Calculated properties

VIrCoAl (space group F-43m), neutral Al vacancy, 32-atom cell by DFT (r2SCAN) (remark: doubtful: the average over energy may be far from the value at the Fermi level itself, and can even change the other way) -> spin polarisation near the Fermi level 81.88 %